First-principles data

Crystal & Symmetry & Functional & Remark & Result \\
\hline
Au$_{3}$NaCs$_{4}$ & Pmm2, orthorhombic & DFT-r2SCAN & - & plasma frequency 1.08 eV; rms Fermi velocity 2.87 ×10⁵ m/s; resistivity times mean free path 132 ×10⁻¹⁶ Ω m²; lowest plasma frequency 0.78 eV; highest plasma frequency 1.38 eV; resistivity times mean free path along best axis 93.1 ×10⁻¹⁶ Ω m² \\
Sn$_{3}$Mg$_{5}$K$_{2}$ & I4/mmm, tetragonal & r2SCAN + SOC & The undoped crystal's own electrons and holes change the coefficient by 10 μV/K or more up to 10²¹ per cm³ at 300 K, up to 10²¹ at 600 K and up to 10²¹ at 900 K, and the second set's often at heavier doping and lower temperature too. Those values, of which some even have their sign reversed, hang on the overlap, and on giving electrons and holes the same relaxation time. r2SCAN can close a real gap. HSE06 gives these bands no gap & undoped carriers of each sign (300 K) 2e+20 per cm³; undoped carriers of each sign (600 K) 3.4e+20 per cm³; undoped carriers of each sign (900 K) 4.7e+20 per cm³ \\